compound; space group; method; result
B2 RhSc; Pm-3m, no. 221; BLYP; "volume of the unit cell 34.94 Å³; number of formula units Z 1"
Sn2SrNa; Cmcm, no. 63; r2SCAN meta-GGA; "volume of the unit cell 518.1 Å³; number of atoms in the cell 16"
KBa4Ca(BO3)3Te; I4/mcm; r2SCAN meta-GGA; "volume of the unit cell 2700 Å³; number of formula units Z 8; volume per atom 17.76 Å³"
TiRuCu2; P4/mmm; MACE-MPA-0 (machine-learned potential); "volume of the unit cell 53.52 Å³; number of atoms in the cell 4; volume per atom 13.38 Å³"
AlGa4AsP4; Imm2, no. 44; r2SCAN meta-GGA; "volume of the unit cell 415.3 Å³; number of atoms in the cell 20; volume per atom 20.76 Å³"
Al4RhNi; Cmmm, no. 65; PET-OMat-S (machine-learned potential); volume of the unit cell (Z = 2) 166.3 Å³
InSiO3; P-31m, no. 162; LAK; "volume of the unit cell 137.3 Å³; number of atoms in the cell 10"
HgNb3; Pm-3n, no. 223; DFT (PBEsol); "volume of the unit cell 143.1 Å³; number of formula units Z 2"
Pb2SeTe; R-3m; DFT (PBEsol); "volume of the unit cell (hexagonal axes) 368.4 Å³; number of formula units Z 3; volume per atom 30.70 Å³"
KNaH2; P4/mmm, no. 123; RPBE; "volume of the unit cell 81.23 Å³; number of atoms in the cell 4"
GaAlN2; P3m1, no. 156; PET-OMat-S (machine-learned potential); "volume of the unit cell 44.74 Å³; number of formula units Z 1"
Mg7Zr3As4Se6; R-3m; DFT-LDA; "volume of the unit cell (hexagonal axes) 1173 Å³; number of formula units Z 3; volume per atom 19.55 Å³"